Simulation summary

We ran r2SCAN+rVV10 with independent particles and HSE06's gap, at long wavelengths on GaO [Pbca] and found that its Δn(ω→0) in the IPA is 0.119 and its long-wavelength refractive index (IPA) is 1.99.